Task: estimate the r²SCAN result for PbSnO3 (Pnma).
Answer: magnetic moment per formula unit 0.00 μB

Task: estimate the r²SCAN result for NbV2Se4 (#12).
Answer: magnetic moment per formula unit 0.00 μB

Q: What does r²SCAN give for Th4Ni2C5 (Pmmm)?
A: The magnetic moment per formula unit is 0.00 μB.

Q: What does r²SCAN give for TmTaB4 (Pbam) (remark: 4f moments left out)?
A: The magnetic moment per formula unit is 0.00 μB.

Q: What does TPSS give for TiIrCoAl (#216) (remark: other calculations of this phase find no net moment)?
A: The magnetic moment per formula unit is 1.00 μB.

Task: estimate the r²SCAN result for Mg5NiPd6 (#71).
Answer: magnetic moment per formula unit 0.66 μB

Q: What does HSE06 give for PZO (#160)?
A: The magnetic moment per formula unit is 0.00 μB.

Q: What does PBE give for Li2Ca5Ag (P4/mmm)?
A: The magnetic moment per formula unit is 0.00 μB.